crystal; space group; method; calculated smallest direct gap [eV]
Rb4H4TeS3; Cm, #8; PBE0; 3.047